Compound	Case	Theory	E<sub>ads</sub>(F) from the RPA [eV]
CuAl2-type Fe<sub>2</sub>B (101) surface	sites: 1	RPA, on RPBE's structures	-0.75